Calculated properties

formula  symmetry  system  experimental value  functional  remark  surface energy per unit area [J/m2]
Sc3GaO  Pm-3m  (211) surface  -  r²SCAN+rVV10  -  1.67
Ga2HfZrSe2(001) surface  P4mm  -  -  r²SCAN+rVV10  -  0.55
Pb2SSe(110) surface  P4/mmm  9.2 Å film  -  GGA-PBE  -  0.23
Pd8P(301) surface  I4/mmm  -  -  r²SCAN  perhaps lowered by a distortion  1.12
LiOs(001) surface  P4/nmm  -  -  GGA-PBE  -  0.33
TiO2(010) surface  Pnma  9.4 Å film  TiO2 (rutile, P42/mnm): mean surface energy 2.2 J/m² (surface enthalpy)  GGA-PBE  -  0.48
Ta2Nb4OsAu2(001) surface  I4/mmm  -  -  r²SCAN  -  1.83
ThPt2Ge2  I4/mmm  (103) surface  -  r²SCAN+rVV10  -  1.11
DyCoSi3  P-6m2  (10-10) surface, no spin  -  r²SCAN  -  1.53
Ir2Cu(101) surface  I4/mcm  5.3 Å film  -  GGA-PBE  doubtful: it includes the strain energy of another functional's geometry  1.40
LiMgAlH6  P321  (10-11) surface  -  r²SCAN  -  0.63
half-Heusler ScPtSb(210) surface  -  -  -  r²SCAN+rVV10  -  1.69